Calculated properties

Ba2MoTcO6 (space group Fm-3m)
functional: r2SCAN meta-GGA
computed band gap: 0.0 eV

GaCdPS (space group No. 160)
functional: HSE06 hybrid DFT
computed band gap: 2.2 eV

CuSi2BS6 (space group No. 122)
functional: HSE06 hybrid DFT
computed band gap: 3.1 eV

Ba2AgAuIn (space group Imm2), +2.4% uniaxial strain along [010]
functional: vdW-DF2
remark: doubtful: it relaxed to a cell whose proportions differ from the given one's by over 8%
computed band gap: 0.0 eV

monoclinic CuBa2Si2O7
functional: r2SCAN meta-GGA
computed band gap: 1.4 eV

Nb3W6Mo2 (space group C2/m)
functional: DFT (PBEsol)
computed band gap: 0.0 eV

Nb3Hf3Si2 (space group No. 155), 1/1 superlattice
functional: MVS
computed band gap: 0.0 eV

SnLi2GeS4 (space group No. 121)
functional: G0W0 with spin-orbit coupling
computed band gap: 2.5 eV